We ran r2SCAN, of the electrons alone, at long wavelengths on LaBi3Te6 in P21/m and found that its birefringence is 0.339 and its refractive index (RI) is 3.911.